| Compound | Space group | Method | Result |
|---|---|---|---|
| Ni6RuPt5 | Immm | DFT-r2SCAN | Ni 3d projected DOS at the Fermi level (states/eV per Ni atom) 1.40; Ru 4d projected DOS at the Fermi level (states/eV per Ru atom) 0.77; Pt 5d projected DOS at the Fermi level (states/eV per Pt atom) 0.58 |
| NaCl-type LaAs | - | r²SCAN+rVV10 | La 5d projected DOS at the Fermi level (states/eV per La atom) 0.012; La 4f projected DOS at the Fermi level (states/eV per La atom) 0.005; As 4s projected DOS at the Fermi level (states/eV per As atom) 0.00; As 4p projected DOS at the Fermi level (states/eV per As atom) 0.022 |